{"compound": "I4/mmm Ca2ZnN2(001) on P2/c ScTaO4(010)", "method": "r2SCAN+rVV10 with HSE06 band edges", "valence band offset Ev(Ca2ZnN2) − Ev(ScTaO4) [eV]": 3.74, "conduction band offset Ec(Ca2ZnN2) − Ec(ScTaO4) [eV]": -0.449}
{"compound": "MgGeP2 (001) [I-42d]/ZnSnAs2 (100) [I-42d] interface", "method": "r2SCAN+rVV10", "remark": "not checked against measurements", "valence band offset Ev(MgGeP2) − Ev(ZnSnAs2) [eV]": -0.73, "conduction band offset Ec(MgGeP2) − Ec(ZnSnAs2) [eV]": 0.68}
{"compound": "Pna21 MgGeN2(010) on P63/mmc MoSe2(0001)", "method": "r2SCAN+rVV10 with HSE06 band edges", "valence band offset Ev(MgGeN2) − Ev(MoSe2) [eV]": -1.19, "conduction band offset Ec(MgGeN2) − Ec(MoSe2) [eV]": 1.58}
{"compound": "GeSe (100) [Pnma]/LiC (112) [Immm] interface", "method": "r2SCAN+rVV10 with HSE06 band edges", "valence band offset Ev(GeSe) − Ev(LiC) [eV]": 1.99, "conduction band offset Ec(GeSe) − Ec(LiC) [eV]": -1.32}
{"compound": "SrS (100) [Fm-3m]/RbLaSe2 (10-11) [R-3m] interface", "method": "r2SCAN+rVV10 with HSE06 band edges", "valence band offset Ev(SrS) − Ev(RbLaSe2) [eV]": -0.12, "conduction band offset Ec(SrS) − Ec(RbLaSe2) [eV]": 0.42}
{"compound": "CsAu (100) [Pm-3m]/MoO3 (100) [Pnma] interface", "method": "r2SCAN+rVV10 with HSE06 band edges", "valence band offset Ev(CsAu) − Ev(MoO3) [eV]": 2.25, "conduction band offset Ec(CsAu) − Ec(MoO3) [eV]": 0.118}
{"compound": "BaI2 (100) [Pnma]/TiP2S6 (100) [Fdd2] interface", "method": "r2SCAN+rVV10 with HSE06 band edges", "valence band offset Ev(BaI2) − Ev(TiP2S6) [eV]": -0.180, "conduction band offset Ec(BaI2) − Ec(TiP2S6) [eV]": 1.39}
{"compound": "HfO2 (001) [P42/nmc]/HgF2 (100) [Fm-3m] interface", "method": "r2SCAN+rVV10 with HSE06 band edges", "valence band offset Ev(HfO2) − Ev(HgF2) [eV]": 0.687, "conduction band offset Ec(HfO2) − Ec(HgF2) [eV]": 4.51}
{"compound": "Ga2O3 (01-12) [R-3c]/Ta2O5 (100) [C2/c] interface", "method": "r2SCAN+rVV10 with HSE06 band edges", "valence band offset Ev(Ga2O3) − Ev(Ta2O5) [eV]": -0.379, "conduction band offset Ec(Ga2O3) − Ec(Ta2O5) [eV]": -0.431}
{"compound": "MgGeAs2 (001) [I-42d]/Sr2In2O5 (100) [Ima2] interface", "method": "r2SCAN+rVV10 with HSE06 band edges", "valence band offset Ev(MgGeAs2) − Ev(Sr2In2O5) [eV]": 1.37, "conduction band offset Ec(MgGeAs2) − Ec(Sr2In2O5) [eV]": 0.590}
{"compound": "TiO2 (100) [P42/mnm]/BaGeO3 (001) [P212121] interface", "method": "r2SCAN+rVV10 with HSE06 band edges", "valence band offset Ev(TiO2) − Ev(BaGeO3) [eV]": 1.47, "conduction band offset Ec(TiO2) − Ec(BaGeO3) [eV]": -0.657}
{"compound": "BaPdS2 (010) [Cmcm]/Ca3SiO (110) [Pnma] interface", "method": "r2SCAN+rVV10 with HSE06 band edges", "valence band offset Ev(BaPdS2) − Ev(Ca3SiO) [eV]": -1.19, "conduction band offset Ec(BaPdS2) − Ec(Ca3SiO) [eV]": -0.55}
{"compound": "R-3m CaCN2(11-20) on I4/m Ga2Te5(101)", "method": "r2SCAN+rVV10 with HSE06 band edges", "valence band offset Ev(CaCN2) − Ev(Ga2Te5) [eV]": -1.05, "conduction band offset Ec(CaCN2) − Ec(Ga2Te5) [eV]": 2.31}
{"compound": "YCuO2 (11-20) [P63/mmc]/MoS2 (0001) [R3m] interface", "method": "r2SCAN+rVV10 with HSE06 band edges", "valence band offset Ev(YCuO2) − Ev(MoS2) [eV]": -0.07, "conduction band offset Ec(YCuO2) − Ec(MoS2) [eV]": 2.45}
{"compound": "ZnSnAs2 (100) [I-42d]/InGaP2 (001) [P-4m2] [zincblende (100)] interface, lattice match 4", "method": "DFT-HSE06", "remark": "not checked against measurements", "valence band offset Ev(ZnSnAs2) − Ev(InGaP2) [eV]": 0.48, "conduction band offset Ec(ZnSnAs2) − Ec(InGaP2) [eV]": -0.66}
{"compound": "KLaS2 (0001) [R-3m]/YOF (0001) [R-3m] interface", "method": "r2SCAN+rVV10 with HSE06 band edges", "valence band offset Ev(KLaS2) − Ev(YOF) [eV]": 3.87, "conduction band offset Ec(KLaS2) − Ec(YOF) [eV]": 0.658}